Computed values

We ran PBEsol on beta-cobalt and found that its cell volume is 41.66 Å³, its number of atoms in the cell is 4 and its volume per atom is 10.41 Å³. When PbInZr₆ in Fm3̄m is calculated with r2SCAN, the cell volume is 720.0 Å³, the number of formula units Z is 4 and the volume per atom is 22.50 Å³. When Ag₃BaF₆ in Cmmm is calculated with r2SCAN, the cell volume is 362.4 Å³ and the number of formula units Z is 2. We ran SevenNet-l3i5 (machine-learned potential) on Zr₃As₄ in I4̄3d and found that its cell volume is 545.0 Å³ and its number of atoms in the cell is 28.